DFT results

K3TaS2Se2 (Fmm2); r2SCAN meta-GGA; unit cell volume 997.6 Å³; number of formula units Z 4
PdPtSi2 (Pmc21); rVV10; unit cell volume (8 atoms) 125.7 Å³
Y₂ZnSi₃ (P6̄m2, no. 187); DFT (PBEsol); unit cell volume (Z = 1) 110.9 Å³
ErNbAl4 (F-43m); DFT (PBEsol); unit cell volume 417.8 Å³; number of atoms in the cell 24